{"formula": "Al3Sc3Zn2", "sg": "Cmcm", "xc": "r²SCAN", "principal EFG component Vzz at the Zn site [×10²¹ V/m²]": 3.26, "(Vxx − Vyy)/Vzz at the Zn site": 0.09, "absolute value of eQV_zz/h at the zinc nucleus [MHz]": 9.61, "highest NQR transition frequency for Zn [MHz]": 2.88}